Simulation summary

crystal, space group, functional, result
tetragonal Sr2CuNSe, P4/mmm, r2SCAN meta-GGA, m_e* (DOS) 0.46 m0; conduction-band effective DOS at room temperature 7.7e+18 cm⁻³; energy distance from the lowest conduction band to the next 1.25 eV; valence-band hole effective mass 0.75 m0; hole DOS effective mass 1.6 m0; effective valence band density of states (300 K) 5e+19 cm⁻³
C14H14ClN3O2, P21, r2SCAN+rVV10, m_e* (DOS) 5.0 m0; conduction-band effective DOS at room temperature 2.8e+20 cm⁻³; energy distance from the lowest conduction band to the next 0.00 eV; valence-band hole effective mass 25 m0; hole DOS effective mass 14 m0; effective valence band density of states (300 K) 1.3e+21 cm⁻³
monoclinic Ag2Rh2TiS6, C2/m, r2SCAN meta-GGA, m_e* (DOS) 2.1 m0; conduction-band effective DOS at room temperature 7.5e+19 cm⁻³; energy distance from the lowest conduction band to the next 0.27 eV; valence-band hole effective mass 0.95 m0; hole DOS effective mass 1.8 m0; effective valence band density of states (300 K) 5.9e+19 cm⁻³
SrCuScSe2S, Cmcm, r2SCAN meta-GGA, m_e* (DOS) 0.72 m0; conduction-band effective DOS at room temperature 1.5e+19 cm⁻³; energy distance from the lowest conduction band to the next 0.26 eV; valence-band hole effective mass 0.65 m0; hole DOS effective mass 0.75 m0; effective valence band density of states (300 K) 1.6e+19 cm⁻³
monoclinic C6H10Cl6N4Sn, P21/c, r2SCAN+rVV10, m_e* (DOS) 1.9 m0; conduction-band effective DOS at room temperature 6.7e+19 cm⁻³; energy distance from the lowest conduction band to the next 0.07 eV; valence-band hole effective mass 4.1 m0; hole DOS effective mass 4.0 m0; effective valence band density of states (300 K) 2e+20 cm⁻³
tetragonal CaBiO2At, I4mm, r2SCAN meta-GGA, m_e* (DOS) 0.37 m0; conduction-band effective DOS at room temperature 5.6e+18 cm⁻³; energy distance from the lowest conduction band to the next 3.09 eV; valence-band hole effective mass 0.63 m0; hole DOS effective mass 4.1 m0; effective valence band density of states (300 K) 2.1e+20 cm⁻³
rhombohedral Li4Dy3BiS8, R-3m, r2SCAN meta-GGA, m_e* (DOS) 0.95 m0; conduction-band effective DOS at room temperature 2.3e+19 cm⁻³; energy distance from the lowest conduction band to the next 0.00 eV; valence-band hole effective mass 0.74 m0; hole DOS effective mass 2.2 m0; effective valence band density of states (300 K) 8e+19 cm⁻³
trigonal BaSr2MgSi2O8, P-3m1, r2SCAN meta-GGA, m_e* (DOS) 0.43 m0; conduction-band effective DOS at room temperature 7e+18 cm⁻³; energy distance from the lowest conduction band to the next 0.45 eV; valence-band hole effective mass 3.8 m0; hole DOS effective mass 6.5 m0; effective valence band density of states (300 K) 4.2e+20 cm⁻³
tetragonal MgCoGaO4, P4122, r2SCAN+U, m_e* (DOS) 2.5 m0; conduction-band effective DOS at room temperature 9.9e+19 cm⁻³; energy distance from the lowest conduction band to the next 0.00 eV; valence-band hole effective mass 4.7 m0; hole DOS effective mass 6.8 m0; effective valence band density of states (300 K) 4.5e+20 cm⁻³
monoclinic Li4CoSiO6, C2, r2SCAN+U, m_e* (DOS) 6.6 m0; conduction-band effective DOS at room temperature 4.3e+20 cm⁻³; CB1–CB2 separation within the CBM spin channel 0.63 eV; opposite-spin CB edge relative to the overall CB minimum 0.31 eV; valence-band hole effective mass 2.4 m0; hole DOS effective mass 1.9 m0
spinel ZnGa2O4, -, r2SCAN meta-GGA, m_e* (DOS) 0.27 m0; conduction-band effective DOS at room temperature 3.5e+18 cm⁻³; energy distance from the lowest conduction band to the next 3.52 eV; valence-band hole effective mass 2.1 m0; hole DOS effective mass 13 m0; effective valence band density of states (300 K) 1.2e+21 cm⁻³
C17H12O5, P21, r2SCAN+rVV10, m_e* (DOS) 11 m0; conduction-band effective DOS at room temperature 9e+20 cm⁻³; energy distance from the lowest conduction band to the next 0.00 eV; valence-band hole effective mass 11 m0; hole DOS effective mass 10 m0; effective valence band density of states (300 K) 8.1e+20 cm⁻³